rev-vdW-DF2 gives triclinic Pt$_{4}$Br$_{7}$F$_{9}$ in P1, triclinic a total spin moment per formula unit of 0.00 μB. MVS gives Heusler MnFe$_{2}$Si (remark: other calculations of this phase find no net moment) a net moment per formula unit of 6.67 μB. r²SCAN predicts that monoclinic Fe$_{5}$Pt$_{3}$ in C2/m, monoclinic has a total spin moment per formula unit of 16.18 μB. r²SCAN gives ThCoIr2Si2 in Cmmm a net moment per formula unit of 0.00 μB. r²SCAN predicts that PdNi6 in R-3m (remark: another spin order may be lower) has a total magnetic moment per formula unit of 4.77 μB. r²SCAN predicts that Ca16Zr9Ta7O41N7 in P1 has a magnetic moment of 0.00 μB/formula unit. r²SCAN gives orthorhombic GdFeAl$_{4}$ in Pmma, orthorhombic a magnetic moment per formula unit of 0.00 μB. r²SCAN+U gives Magnéli phase violet tungsten oxide a magnetic moment of 0.00 μB/formula unit. r²SCAN+rVV10 predicts that monoclinic Ga$_{5}$P$_{3}$Te$_{3}$ in Pc, monoclinic has a magnetic moment per formula unit of 0.00 μB. r²SCAN gives CsAsP2O7 in #5 a magnetic moment of 0.00 μB per formula unit. r²SCAN predicts that trigonal Ba$_{3}$MgSi$_{2}$O$_{8}$ in P$\bar{3}$m1, trigonal has a magnetic moment of 0.00 μB per formula unit. r²SCAN gives rhombohedral PbRhF$_{6}$ in R$\bar{3}$, rhombohedral (remark: another spin order may be lower) a magnetic moment per formula unit of 1.00 μB. r²SCAN gives hexagonal Ru$_{3}$Rh in P6$_{3}$/mmc, hexagonal a magnetic moment of 0.00 μB per formula unit. HSE predicts that pyrochlore bismuth stannate has a magnetic moment of 0.00 μB per formula unit. r²SCAN gives tetragonal Sn$_{2}$GeSi in I$\bar{4}$2d, tetragonal a total magnetic moment per formula unit of 0.00 μB. r²SCAN+SOC predicts that VNb2S3Se3 in P3m1 (remark: another spin order may be lower) has a magnetic moment per formula unit of 1.13 μB.